Computed values

crystal  space group  system  functional  remark  result  experiment
double perovskite Ba2ScNbO6  Fm-3m  at 8 GPa  DFT-HSE06  -  calculated minimum vertical band gap 4.300 eV  -
Al₅P₃As₂  R3m  -  PET-OMat-S (machine-learned potential)  -  lowest optical phonon frequency at Γ (imaginary shown as negative) 55.66 1/cm; average lattice thermal conductivity at room temperature 43.26 W/(m K); lattice contribution to the thermal conductivity normal to the c axis at room temperature 51.49 W/(m K); average κ_L at room temperature (isotopically pure) 43.26 W/(m K)  -
PbZrO₃  Pnma  electrons  r2SCAN + spin-orbit coupling  -  S (600 K, doping 1e+18 cm⁻³) -506 μV/K; S (600 K, doping 1e+19 cm⁻³) -312 μV/K; S (600 K, doping 1e+20 cm⁻³) -156 μV/K; S (600 K, doping 1e+21 cm⁻³) -77 μV/K  -
Y2Ir4AlSi3  P-4m2  -  DFT-r2SCAN  -  R at λ = 450 nm 49 %; R at λ = 550 nm 48 %; R at λ = 633 nm 53 %; R at λ = 650 nm 53 %  -
SrRh2GeAs  I4mm  -  DFT-r2SCAN  -  G 44.8 GPa; E 112 GPa; Poisson ratio (ν) 0.26; mass per unit volume 7.64 g/cm3; bulk modulus 67.6 GPa; universal anisotropy 1.9  -
Pr₄Si₃S₁₂  R3c  calculated at 600 K  DFT-r2SCAN  -  wavenumber below which vibrational modes carry 50% of the heat current 40 1/cm; wavenumber below which vibrational modes carry 90% of the heat current 142 1/cm  -
InF₃  R3̄c  point defect Fᵢ  DFT-HSE06  -  (0/1+) defect level above the top of the valence band 1.31 eV; (0/1+) defect level below the bottom of the conduction band 5.14 eV; (1-/0) defect level above the top of the valence band 2.54 eV; (1-/0) defect level below the bottom of the conduction band 3.91 eV  -
Ti2Ir5Si  Pbam  -  DFT-r2SCAN  -  average Bader volume per Ti atom 8.2 Å³; average Bader volume per Ir atom 17.3 Å³; average Bader volume per Si atom 9.2 Å³  -
Zr₂SbP  P6₃/mmc  -  DFT-r2SCAN  -  Zr-projected ⟨ω_ph⟩ 166 1/cm; Sb-projected ⟨ω_ph⟩ 137 1/cm; P-projected ⟨ω_ph⟩ 333 1/cm  -
La₃YO₆  R3̄  point defect Mg_Y, Wyckoff position 3a (0, 0, 0)  r2SCAN with HSE06 band edges  -  unpaired electron number in the q = +1 state 0.00; unpaired electron number in the q = 0 state 1; unpaired electron number in the q = -1 state 0.00  -
MgGe₂O₅  P1̄  point defect N_O, 2i site at (0.41, 0.2, 0.0)  r2SCAN with HSE06 band edges  -  (1-/0) defect level above the top of the valence band 2.54 eV; (1-/0) defect level below the bottom of the conduction band 2.12 eV  -
Ru₄AlGe₃  R3  -  DFT-r2SCAN  -  bulk elastic modulus 201 GPa  -
Ti8NiSn2  Cm  -  DFT-r2SCAN  -  average Bader volume per Ti atom 14.4 Å³; average Bader volume per Ni atom 19.7 Å³; average Bader volume per Sn atom 27.7 Å³  -
NdYBr₅  P2₁/m  -  r2SCAN+rVV10  -  closest Y–Br contact distance 2.86 angstrom; closest Nd–Br contact distance 2.98 angstrom  -
C4H7ON  P-1  -  r2SCAN+rVV10  -  distance to the convex hull 101 meV per atom; atomisation energy per atom 4.53 eV/atom; mass per unit volume 1.40 g/cm3  -
Cs3BeF5  I4/mcm  -  DFT-r2SCAN  -  average volume per atom 20.5 A^3/atom  -
BiCdI  P2₁/m  -  r2SCAN+rVV10  -  average Bader charge of Bi 0.00 e; average Bader charge of Cd 0.50 e; average Bader charge of I -0.50 e  -
LiTbSe₂  R3̄m  point defect Li_Tb, at the chemical potential limit most favorable to the defect  r2SCAN with HSE06 band edges  further charges may be stable  formation energy ΔE_f with the Fermi level at the center of the bandgap 0.14 eV  -
VMnAs  P4/nmm  -  DFT-r2SCAN  -  bulk elastic modulus 112 GPa  -
In2Se3-oct on WSeS  -  -  r2SCAN+rVV10  -  interface binding energy 15.5 meV Å⁻²; interlayer separation 3.40 angstrom; interfacial dipole shift 0.127 eV  -
PbCd₂MnCl₈  P2/m  -  r2SCAN+U+rVV10 shifted to the HSE06 gap  -  refractive index in the long-wavelength limit 1.93; electronic part of the relative permittivity (ε_el) 3.72; refractive index at 589 nm 1.98; static electronic birefringence 0.049; birefringence value (Δn) at λ = 589 nm 0.053; Abbe coefficient 26  -
NbO  Pm3̄m  dilute Si solute  DFT-r2SCAN  it replaces Nb; with a chemical potential of -0.38 eV for the replaced atom  enthalpy of solution from the pure element 2.36 eV  -
YMg₆Zr  P6̄m2  -  DFT-r2SCAN  -  ε_2^inter(0.5 eV) 57; ε_2^inter(0.75 eV) 46; ε_2^inter(1 eV) 40; ε_2^inter(1.25 eV) 23; ε_2^inter(1.5 eV) 21; ε_2^inter(2 eV) 19  -
B20 MnSi  P213  at 10 GPa  v2-sregTM  -  DOS near E_F (about ±0.2 eV) 0.479 states/eV per atom; spin polarization near the Fermi level -65.51 %; maximum local spin moment 1.043 μ_B  MnSi (cubic B20, P213) at ambient pressure: ordered moment 0.4 μB (for Mn, helimagnetic ordered state)
CsYSe₄  P4/nbm  -  r2SCAN+rVV10  -  calculated E_g (direct) 1.44 eV  -
Pd(IO3)2  Pbca  Cl on O's site, site 8c at 0.12 0.68 0.61  r2SCAN+rVV10 with HSE06 band edges  -  unpaired electron number in the q = +1 state 0.00; unpaired electron number in the q = 0 state 1; unpaired electron number in the q = -1 state 0.00  -
YMnGe  Pnma  -  DFT-r2SCAN  -  relative change in cell parameter a (%) for a relative volume change of 1% 0.30; per cent change in b-axis length for a unit-cell volume change of 1 per cent 0.28; percentage change in lattice constant c for a volume change of 1% 0.42  -
Ba₂Al₂O₅  Imma  point defect Ti_Al, Wyckoff position 4a (0, 0, 0)  DFT-HSE06  The perfect crystal gains by a distortion that a defect or a carrier set off in another calculation, so it is probably unstable at 0 K, and these numbers are for the undistorted form  (0/1+) defect level above the top of the valence band 2.81 eV; (0/1+) defect level below the bottom of the conduction band 1.35 eV; (1-/0) defect level above the top of the valence band 4.04 eV; (1-/0) defect level below the bottom of the conduction band 0.12 eV  -
hexagonal TaB₂(101̄2) on a cubic Ag₂O(110) substrate  -  -  r2SCAN+rVV10 with HSE06 band edges  this method failed a lab check: a barrier's change between two metals on one substrate  n-type barrier height 0.148 eV; p-type barrier height 0.883 eV  -
film of cubic CaO(100) on cubic BaF₂(110)  -  -  r2SCAN+rVV10  -  interface separation energy 0.518 J m⁻²; minimum distance across the interface d_min 2.32 angstrom; interface dipole (ID) 0.858 eV  -
V₃Co₄Zn  R3̄m  -  MACE-MPA-0 (machine-learned potential)  -  lowest optical phonon frequency at Γ (imaginary shown as negative) 92.84 1/cm  -
SrCaMg₆  Amm2  -  DFT-r2SCAN  -  V_zz(Sr) 1.32 ×10²¹ V/m²; asymmetry parameter of the electric field gradient at Sr 0.84; magnitude of the Sr quadrupole coupling constant 9.77 MHz; highest ν_NQR(Sr) 1.53 MHz; V_zz(Ca) -0.88 ×10²¹ V/m²; asymmetry parameter of the electric field gradient at Ca 0.51  -